According to r2SCAN, NaYGeO₄ (space group Pnma) has an electron Fröhlich coupling constant of 2.05, an electron-polaron binding energy E_b of 138 meV, an electron effective mass including polaronic renormalisation of 0.68 mₑ, a hole Fröhlich coupling constant of 6.25 and an effective LO phonon energy ħω_LO of 65 meV.
At the r2SCAN level, Bi₂ZnB₂O₇ (space group Pba2) shows an electron Fröhlich coupling constant of 2.23, an electron-polaron binding energy E_b of 115 meV, an electron effective mass including polaronic renormalisation of 0.75 mₑ, a hole Fröhlich coupling constant of 7.51 and an effective LO phonon energy ħω_LO of 50 meV.
According to r2SCAN+rVV10 and r2SCAN, Bi₄MgTe₇ (space group P3̄m1) has an electron Fröhlich coupling constant of 0.445, an electron-polaron binding energy E_b of 7.1 meV, an electron effective mass including polaronic renormalisation of 0.20 mₑ, a hole Fröhlich coupling constant of 0.504, a polaron binding energy E_p (holes) of 8.0 meV and a m* (hole polaron) of 0.27 mₑ.
According to r2SCAN, NaYSiO₄ (space group Pnma) has an electron Fröhlich coupling constant of 2.33, an electron-polaron binding energy E_b of 165 meV, an electron effective mass including polaronic renormalisation of 0.85 mₑ and an effective LO phonon energy ħω_LO of 68 meV.
At the r2SCAN level, anti-Ruddlesden–Popper Ca₄As₂O (space group I4/mmm) shows an electron Fröhlich coupling constant of 1.24, an electron-polaron binding energy E_b of 40 meV, an electron effective mass including polaronic renormalisation of 0.39 mₑ, a hole Fröhlich coupling constant of 1.71, a polaron binding energy E_p (holes) of 56 meV and a m* (hole polaron) of 0.95 mₑ.
At the r2SCAN level, gallosilicate sodalite Na₄Ga₃Si₃O₁₂Cl shows an electron Fröhlich coupling constant of 2.79, an electron-polaron binding energy E_b of 155 meV, an electron effective mass including polaronic renormalisation of 0.86 mₑ, a hole Fröhlich coupling constant of 14.5 and an effective LO phonon energy ħω_LO of 53 meV.
According to r2SCAN, Y3CuGeS7 (space group P63) has an electron Fröhlich coupling constant of 1.32, an electron-polaron binding energy E_b of 46 meV, an electron effective mass including polaronic renormalisation of 0.92 mₑ, a hole Fröhlich coupling constant of 1.66, a polaron binding energy E_p (holes) of 57 meV and a m* (hole polaron) of 1.5 mₑ.
According to r2SCAN, Zr₂Pd₂AlBi (space group I4̄2d) has an electron Fröhlich coupling constant of 0.163, an electron-polaron binding energy E_b of 4.1 meV, an electron effective mass including polaronic renormalisation of 0.60 mₑ, a hole Fröhlich coupling constant of 0.268, a polaron binding energy E_p (holes) of 6.8 meV and an effective LO phonon energy ħω_LO of 25 meV.
At the r2SCAN+rVV10 and r2SCAN level, RbLuSe₂ (space group R3̄m) shows an electron Fröhlich coupling constant of 1.84, an electron-polaron binding energy E_b of 44 meV, an electron effective mass including polaronic renormalisation of 0.71 mₑ, a hole Fröhlich coupling constant of 2.00, a polaron binding energy E_p (holes) of 48 meV and a m* (hole polaron) of 0.93 mₑ.
According to r2SCAN, BaCdP₂O₇ (space group P1̄) has an electron Fröhlich coupling constant of 3.44, an electron-polaron binding energy E_b of 155 meV, an electron effective mass including polaronic renormalisation of 1.2 mₑ, a hole Fröhlich coupling constant of 11.7 and an effective LO phonon energy ħω_LO of 43 meV.
According to r2SCAN, Li₂PtH₆ (space group Fm3̄m) has an electron Fröhlich coupling constant of 2.05, an electron-polaron binding energy E_b of 95 meV, an electron effective mass including polaronic renormalisation of 0.58 mₑ, a hole Fröhlich coupling constant of 2.84, a polaron binding energy E_p (holes) of 133 meV and a m* (hole polaron) of 1.4 mₑ.
At the r2SCAN level, double perovskite Ba₂ErSbO₆ shows an electron Fröhlich coupling constant of 2.05, an electron-polaron binding energy E_b of 118 meV, an electron effective mass including polaronic renormalisation of 0.59 mₑ, a hole Fröhlich coupling constant of 4.62, a polaron binding energy E_p (holes) of 278 meV and a m* (hole polaron) of 7.5 mₑ.
At the r2SCAN level, sodalite-type Sr₄Al₆O₁₂Se shows an electron Fröhlich coupling constant of 3.51, an electron-polaron binding energy E_b of 131 meV, an electron effective mass including polaronic renormalisation of 0.89 mₑ and an effective LO phonon energy ħω_LO of 36 meV.
According to r2SCAN+rVV10 and r2SCAN, Mg2TeSe (space group R3m) has an electron Fröhlich coupling constant of 0.642, an electron-polaron binding energy E_b of 25 meV, an electron effective mass including polaronic renormalisation of 0.25 mₑ, a hole Fröhlich coupling constant of 1.38, a polaron binding energy E_p (holes) of 54 meV and a m* (hole polaron) of 1.4 mₑ.
At the r2SCAN level, Sr₃P₃N₇ (space group P2/c) shows an electron Fröhlich coupling constant of 3.16, an electron-polaron binding energy E_b of 190 meV, a hole Fröhlich coupling constant of 3.78 and a polaron binding energy E_p (holes) of 226 meV.
According to r2SCAN, CaPt₃O₆ (space group Cmmm) has an electron Fröhlich coupling constant of 0.832, an electron-polaron binding energy E_b of 33 meV and an effective LO phonon energy ħω_LO of 39 meV.